| Compound | Symmetry | System | Functional | Result |
|---|---|---|---|---|
| Y2TaIr3 | P63/mmc | - | r²SCAN | volume per atom 18.7 A^3/atom |
| C28H18Cl6 | P-1, No. 2 | - | r2SCAN+rVV10 | elastic tensor component C44 6.4 GPa; elastic tensor component C55 6.3 GPa; elastic tensor component C66 7.9 GPa; elastic tensor component C14 1.1 GPa; elastic tensor component C15 3.8 GPa; elastic tensor component C16 5.3 GPa |
| InAgSr3 | Cmcm, No. 63 | - | r2SCAN+D3(BJ)-ATM | E_form -0.31 eV per atom |
| B-ditantalum pentoxide | - | - | GGA-PBEsol | mh* (harmonic average over directions) 3.868 m0 |
| AgSc2La | P4/mmm, No. 123 | - | r²SCAN | interband ε2 at 0.5 eV 46; interband ε2 at 0.75 eV 43; interband ε2 at 1 eV 37; interband ε2 at 1.25 eV 31; interband ε2 at 1.5 eV 26; interband ε2 at 2 eV 20 |
| Ca2As | Cmcm | - | r2SCAN+rVV10 | energy above the hull (EAH) 84 meV/atom; cohesive energy (E_coh) 3.59 eV per atom; crystallographic density Dx 3.05 g/cm3 |
| Y2InN | Cmcm | - | r²SCAN | E_form -1.22 eV per atom |
| Ga2Sc | Cmmm, No. 65 | - | r²SCAN | mean Bader charge on scandium atoms 1.40 e; mean Bader charge on gallium atoms -0.70 e |
| langasite-type NbAl3Ca3Si2O14 | - | - | r²SCAN | elastic tensor component C11 163 GPa; elastic tensor component C12 73.7 GPa; elastic tensor component C13 79.6 GPa; elastic tensor component C33 240 GPa; elastic tensor component C44 50.2 GPa; elastic tensor component C14 -1.7 GPa |
| Ga4PdNiEu2 | Amm2, No. 38 | - | r²SCAN | Ni–Ga nearest-neighbor distance 2.42 Å; Pd–Ga nearest-neighbor distance 2.59 Å; Eu–Ni nearest-neighbor distance 2.92 Å; Eu–Pd nearest-neighbor distance 2.96 Å |
| TiTa2Sr3O9 | P-3m1, No. 164 | uniaxially strained by -0.8% along [11-20] | PBEsol+DMFT | largest paramagnetic-state d-shell local moment at long times 0.257 Bohr magnetons; maximum instantaneous local moment of a d shell 1.344 Bohr magnetons; quasiparticle mass enhancement 1.224 |
| Pd6VMg | P4/mmm, No. 123 | - | r²SCAN | largest local spin moment inside an integration sphere 1.43 Bohr magnetons |
| MoSnCrO6 | P42nm, No. 102 | 600 K | r2SCAN+U | phononic part of the thermal conductivity for heat flow along the crystallographic a axis 9.8 W/(m K); lattice thermal conductivity along the b axis 9.8 W/(m K); lattice thermal conductivity along the c axis 11 W/(m K) |
| In2PtSr2 | C2/m, No. 12 | - | r²SCAN | Re(ε) at 633 nm -2.6; imaginary part of the relative permittivity at 633 nm 14 |
| PuY2Cs3Se6 | C2/m, No. 12 | - | r2SCAN+rVV10 | energy above the hull (EAH) 2 meV/atom; cohesive energy (E_coh) 4.55 eV per atom; crystallographic density Dx 5.50 g/cm3; formation energy with SOC -1.965 eV per atom |
| IrSr4O6 | R-3c, No. 167 | - | r²SCAN | mean on-site force constant Φii of Sr 123 N/m; mean on-site force constant Φii of Ir 566 N/m; mean on-site force constant Φii of O 140 N/m |